Simulation summary

I$_2$Yb in Pnnm by DFT (PBEsol) → unit cell volume (6 atoms) 231.9 Å³
GaIn$_3$Te$_4$ in Cmcm by HISS → unit cell volume 1033 Å³, number of formula units Z 4, volume per atom 32.30 Å³
Al$_4$InP$_5$ in R3m by PET-OMat-S (machine-learned potential) → unit cell volume (hexagonal axes) 656.9 Å³, number of formula units Z 3, volume per atom 21.90 Å³
Na3As in P63/mmc by CHGNet 0.3.0 (machine-learned potential) → unit cell volume (8 atoms) 205.0 Å³
cubic SrTiO3 in Pm-3m by optB86b-vdW → unit cell volume 60.10 Å³, number of formula units Z 1, volume per atom 12.02 Å³
BiNaO$_3$ in R$\bar{3}$c by DFT (PBEsol) → unit cell volume (hexagonal axes) 399.6 Å³, number of formula units Z 6
Bi3NbO5 in Pc by r²SCAN+rVV10 → unit cell volume 900.2 Å³, number of atoms in the cell 54, volume per atom 16.67 Å³
AgCrTiS4 in P1 by DFT (r2SCAN) → unit cell volume (28 atoms) 548.2 Å³